DFT results

| crystal | space group | functional | unit cell volume (Z = 2) [Å³] | volume per atom [Å³] |
|---|---|---|---|---|
| Ba$_{24}$O$_{31}$RuSZr$_{3}$ | Cm | r²SCAN | 2544 | 21.20 |